Computed values

compound & symmetry & case & method & remark & result \\
\hline
C4H3ClO4 & P21/c & - & r2SCAN+rVV10 shifted to the HSE06 gap & - & refractive index at long wavelengths 1.67; electronic permittivity 2.78; refractive index at 589 nm 1.70; birefringence at long wavelengths 0.063; birefringence at 589 nm 0.079; Abbe number 27 \\
CaSnW2O8(0 0 1) surface & C2 & - & r2SCAN+U & - & surface energy 0.55 J/m² \\
CuAl3As2Se2 & P-4m2 & - & HSE & - & calculated band gap 2.03 eV \\
ScAu8 & I4/mmm & - & r²SCAN & - & mean Bader basin volume (Sc) 10.0 Å³; mean Bader basin volume (Au) 18.8 Å³ \\
HgxMg1−xS (x = 0.4375)/gallium arsenide interface, pseudomorphic on Ge(110) & - & - & HSE06+SOC & - & hole barrier from the first layer into the second -1.39 eV; calculated first layer's gap 2.21 eV; calculated second layer's gap 1.31 eV \\
C3H4EuN4O3 & P2_1/c & - & r2SCAN+rVV10 & - & formation energy -0.89 eV per atom \\
BiSb3Te6 & R-3m & - & HSE06+SOC & - & undoped Seebeck coefficient with scattering by density of states (300 K) -171 μV/K; undoped Seebeck coefficient with scattering by density of states (600 K) -104 μV/K; undoped Seebeck coefficient with scattering by density of states (900 K) -90 μV/K \\
KLiMgTe2 & I-4m2 & - & PET-MAD-S 1.6+D3(BJ) (machine-learned potential) & - & lowest optical phonon at the zone centre (negative if imaginary) 70.07 cm⁻¹ \\
Cr3Ir & Immm & - & r²SCAN & - & density 11.94 g/cm³; mean distance to the nearest neighbour 2.407 Å; lattice constant a 2.858 Å; lattice constant b 4.177 Å; lattice constant c 8.116 Å; mean distance from the Cr site to its first shell of neighbours 2.627 Å \\
InGaPSb & P3m1 & - & SCAN & - & formation energy -0.23 eV per atom \\
SrHN(0 0 1) surface & Cmcm & t_film = 8.1 Å & HSE06+BSE & - & binding energy of the lowest direct exciton 1.072 eV; energy of the lowest bright exciton 1.228 eV \\
LaNi4Ir & Cmmm & - & r²SCAN & - & states at Fermi level with spin-orbit coupling 0.84 per eV per atom; cohesive energy with spin-orbit coupling 5.07 eV/atom \\
PtSTe on WSeTe & - & - & r2SCAN+rVV10 with HSE06 band edges & this method failed a lab check: barrier for holes & hole barrier from the lower sheet into the upper 0.233 eV \\
Rb2CdGeS4 & I-4 & - & GGA-PBEsol & - & volume 27.9 Å³ per atom \\
Mg2(AsO4)F & Cc & - & r²SCAN & - & calculated least direct gap 4.88 eV \\
film of BaNb4O6(100) [P4/mmm] on titanium trisulfide (001) [P2_1/m] & - & - & r2SCAN+rVV10 & - & shortest distance across 2.44 Å; interface dipole -1.66 eV \\
Sc8NiZn2 & C2/m & - & r²SCAN & - & elastic constant (C44) 50.6 GPa; elastic constant (C55) 16.3 GPa; elastic constant (C66) 47.0 GPa; elastic constant (C15) -3.3 GPa; elastic constant (C25) 4.1 GPa; elastic constant (C35) -5.5 GPa \\
CaMg3GeN4 & Cm & Ge vacancy, in equilibrium with the phases into which the crystal would decompose & r2SCAN with HSE06 band edges & - & formation energy with Fermi level in mid gap 4.13 eV \\
SnHgS2 & P3m1 & - & SCAN & - & calculated smallest direct gap 1.092 eV \\
double perovskite Ba2CaTeO6 & - & neutral vacancy on the oxygen sublattice, oxygen chemical potential at its upper limit & r²SCAN & - & formation energy 3.97 eV \\
NiCu2Al & P4/mmm & - & GGA-PBEsol & - & bulk modulus 170 GPa \\
Rh10SnGe5 & Pm & - & HSE & - & volume 14.2 Å³ per atom \\
YRhB4(1 0 0) surface & Pbam & B-terminated, with B and YRhB beneath & r²SCAN & - & surface energy 2.81 J/m² \\
Fe5Ti3O12 & P1 & - & r2SCAN+U & - & hole mass (at 2° from the normal to the bc plane) 9.0 m_e; hole mass (at 4° from the normal to the ac plane) 36 m_e \\
K3NaTh2O6 & C2/c & antisite thorium on the sodium sublattice & r2SCAN with HSE06 band edges & - & zero phonon line (hole capture at charge +2) 4.20 eV; relaxation energy (hole capture at charge +2) 0.89 eV; mean phonon energy (hole capture at charge +2) 57 meV; lower bound on the Huang Rhys factor (hole capture at charge +2) 15.6; classical barrier to nonradiative capture (hole capture at charge +2) 3.05 eV; emission peak if radiative (hole capture at charge +2) 3.30 eV \\
Nd3Pd5Sn5(3 1 3) surface & C2/m & - & r²SCAN & - & work function 3.87 eV \\
a-Al0.71Si0.2Ti0.09Ox & - & - & HSE & a learned potential made the glass & calculated gap with tail states 4.874 eV \\
In5P3Te3 & Pmm2 & - & r2SCAN+rVV10 & - & calculated band gap 0.00 eV \\
Cu2RhGe & Fmmm & - & r²SCAN & - & interband ε2 (0.5 eV) 56; interband ε2 (0.75 eV) 32; interband ε2 (1 eV) 24; interband ε2 (1.25 eV) 24; interband ε2 (1.5 eV) 24; interband ε2 (2 eV) 20 \\
Zn2MnO3 & Cmc2_1 & - & HSE06+D3 & with a line 96% as strong at 413 cm⁻¹ & frequency of the strongest infrared line in HSE06 387 cm⁻¹ \\
V5Nb3 & P4/mmm & lattice fixed to that of V5Mo3 & LDA & - & calculated band gap 0.00 eV \\
NaLuO2 & P6_3/mmc & P = 4 GPa & PET-MAD-S 1.6 (machine-learned potential) & - & volume 12.6 Å³ per atom \\